GFN1-xTB (tight binding) predicts that NbW$_2$MoSe$_8$ (Pmm2) has a unit cell volume (12 atoms) of 223.8 Å³.